DFT results

DFT-r2SCAN gives YRhInAl₄ in P4/mmm, No. 123 a perceptual lightness L* of 76, an a* coordinate in CIELAB color space of -3, a CIE 1976 b* coordinate of 2 and a chroma C* of 3.
DFT-r2SCAN predicts that Ti₂Pd₈Sb in C2/m, No. 12 has a perceptual lightness L* of 80, an a* coordinate in CIELAB color space of 0.00, a CIE 1976 b* coordinate of -1 and a chroma C* of 1.
DFT-r2SCAN gives HfTiAl₆ in P4/mmm, No. 123 a perceptual lightness L* of 74, an a* coordinate in CIELAB color space of -3, a CIE 1976 b* coordinate of -2 and a chroma C* of 4.
DFT-r2SCAN predicts that Y3Rh2AgIn3 in P-62m has a perceptual lightness L* of 78, an a* coordinate in CIELAB color space of -1, a CIE 1976 b* coordinate of 2 and a chroma C* of 2.